Computed values

Calculations on Cs2K4Cu2O5 (space group No. 12) with r2SCAN meta-GGA yield a unit cell volume (Z = 2) of 534.6 Å³.

Calculations on xenotime-type LuPO4 with PBEsol+D3(BJ) yield a unit cell volume of 270.7 Å³ and a number of atoms in the cell of 24.

With PET-MAD-S 1.6 (machine-learned potential), we obtain for lonsdaleite Ge a unit cell volume (4 atoms) of 92.13 Å³ and a volume per atom of 23.03 Å³.

With r2SCAN meta-GGA, we obtain for BaRh2SiAs (space group No. 63) a unit cell volume (20 atoms) of 423.6 Å³.

Calculations on AlBAs2 (space group No. 12) with rev-vdW-DF2 yield a unit cell volume of 282.5 Å³, a number of formula units Z of 4 and a volume per atom of 17.66 Å³.

Calculations on AlB5P6 (space group Amm2) with GFN1-xTB (tight binding) yield a unit cell volume (24 atoms) of 436.6 Å³ and a volume per atom of 18.19 Å³.

With r2SCAN meta-GGA, we obtain for InAlBP3 (space group No. 156) a unit cell volume of 115.2 Å³ and a number of formula units Z of 1.

Calculations on CsCl-type TiRu with DFT (PBE) yield a unit cell volume (Z = 1) of 29.25 Å³.

With r2SCAN meta-GGA, we obtain for Cu2ZrO4 (space group P-1) a unit cell volume of 770.0 Å³, a number of formula units Z of 10 and a volume per atom of 11.00 Å³.

With r2SCAN+rVV10, we obtain for Pt4Pd6LiAu (space group I4/mmm) a unit cell volume of 355.6 Å³ and a number of atoms in the cell of 24.

With PET-MAD-S 1.6 (machine-learned potential), we obtain for ZrAs2 (space group No. 62) a unit cell volume (Z = 4) of 231.5 Å³ and a volume per atom of 19.30 Å³.

With r2SCAN+rVV10, we obtain for 1T-NbTe2 (space group P-3m1) a unit cell volume (Z = 1) of 81.57 Å³.

With r2SCAN meta-GGA, we obtain for InGa3As3Sb (space group No. 160) a unit cell volume (hexagonal axes) of 616.8 Å³ and a number of formula units Z of 3.

Calculations on FeWSn2 (space group P21) with PET-OMat-S (machine-learned potential) yield a unit cell volume of 145.3 Å³ and a number of atoms in the cell of 8.

With HSE06 hybrid DFT, we obtain for ZnGeMoO6 (space group No. 60) a unit cell volume of 370.4 Å³ and a number of atoms in the cell of 36.

Calculations on CsSc12Si2Te12 (space group No. 164) with r2SCAN+rVV10 yield a unit cell volume of 694.4 Å³ and a number of formula units Z of 1.